Formula	Symmetry	Theory	Remark	Threshold energy for direct absorption of 1 per micrometer [eV]	Calculated absorption onset relative to the band gap [eV]	Threshold energy for direct absorption of 10 per micrometer [eV]	589 nm absorption coefficient due to k-conserving transitions [per μm]	Photovoltaic efficiency limit of a 0.5 μm film from direct optical transitions [%]
rhombohedral SrZr(BO$_3$)$_2$	R$\bar{3}$	r2SCAN shifted to the HSE06 gap	-	6.51	0.02	6.79	0.00	0.0
orthorhombic Hf(CN$_2$)$_2$	Pbcn	r2SCAN shifted to the HSE06 gap	-	4.11	0.25	4.20	0.00	0.0
C7H6AgF3N4O3S	P21	r2SCAN+rVV10 shifted to the HSE06 gap	-	4.89	0.22	5.30	0.00	0.0
triclinic MoF$_4$	P1	r2SCAN+U+rVV10 shifted to the HSE06 gap	-	3.59	0.61	5.55	0.00	1.2
Th(C2O4)2·2H2O	C2/c	r2SCAN+rVV10 shifted to the HSE06 gap	-	5.31	0.13	6.09	0.00	0.0
Ag2VO2(AsO4)	P-1	r2SCAN shifted to the HSE06 gap	-	2.96	0.05	3.59	0.00	4.8
orthorhombic InVO$_4$	Pnc2	r2SCAN shifted to the HSE06 gap	-	3.83	0.14	3.95	0.00	0.2
monoclinic Cs$_3$ErY$_2$S$_6$	C2/m	r2SCAN+rVV10 shifted to the HSE06 gap	4f levels left out	3.65	0.61	3.81	0.00	0.6